DFT results

formula, theory, average linear thermal expansion coefficient at 300 K [×10⁻⁶ K⁻¹], Grüneisen parameter at 300 K, isobaric heat capacity at 300 K [J/(mol K)], entropy at 298.15 K [J/(mol K)]
NaCl-type scandium antimonide (ScSb), PET-OMAD-S (machine-learned potential), 13.38, 1.692, 48.44, 71.32